When SbSe glass (atomic ratio Sb:Se = 44:56) is calculated with r2SCAN+rVV10 (remark: a learned potential made the glass), the electronic dielectric constant is 11.6 and the εs is 29.6. We ran r2SCAN+rVV10 on amorphous Hf46Zr34Mg12Sr8 oxynitride with 6% N (remark: a learned potential made the glass) and found that its electronic dielectric constant is 4.49 and its εs is 21.9.